{"compound": "hexagonal FeNiGe", "method": "DFT-r2SCAN", "unit cell volume (6 atoms) [Å³]": 72.78}
{"compound": "hexagonal Zr4O2SbS", "space_group": "P-6m2, #187", "method": "DFT-PBEsol", "unit cell volume [Å³]": 125.7, "number of formula units Z": 1}
{"compound": "rhombohedral V7Fe6", "space_group": "R-3m, #166", "method": "DFT-PBEsol", "unit cell volume (hexagonal axes, Z = 3) [Å³]": 456.2}
{"compound": "orthorhombic In3Al2NSb4", "space_group": "Imm2, #44", "method": "DFT-r2SCAN", "unit cell volume (20 atoms) [Å³]": 552.9}
{"compound": "triclinic Zr3SnO8", "space_group": "P1, #1", "method": "DFT-HSE06", "unit cell volume [Å³]": 141.1, "number of formula units Z": 1}
{"compound": "monoclinic Ag5Cu2Au", "space_group": "Pm, #6", "method": "DFT-PBEsol", "unit cell volume (Z = 1) [Å³]": 124.6}
{"compound": "monoclinic Ta3NbC2", "space_group": "P21/m, #11", "method": "DFT-r2SCAN", "unit cell volume [Å³]": 166.8, "number of atoms in the cell": 12}
{"compound": "tetragonal WAl", "space_group": "P4/mmm, #123", "method": "DFT-PBE", "unit cell volume (Z = 1) [Å³]": 31.09, "volume per atom [Å³]": 15.55}